DFT results

Calculations on AgTe3I (Pmna) with self-consistent phonons (a learned potential corrected by r²SCAN+rVV10, on DFT's structure as the potential relaxed it when warm) yield an onset temperature of phonon stability (SCPH, ML potential corrected to r²SCAN) of 0.0 K, a static-limit frequency of the lowest-lying mode that doubles the unit cell, from SCPH at 300 K with a machine-learned potential corrected to the r2SCAN level of 12 cm^-1, a static SCPH frequency of the lowest zone-center optical mode at 300 K using an r2SCAN-corrected MLIP of 19 cm^-1, a lowest static mode wavenumber in the superlattice at 300 K from SCPH using an r2SCAN-corrected machine-learned force field of 12 cm^-1, a SCPH vibrational entropy S_vib at 300 K (r2SCAN-corrected potential) of 257.5 J/(mol K) and a vibrational free energy F_vib at T = 300 K (SCPH, r²SCAN-corrected ML potential) of -81.1 meV atom⁻¹.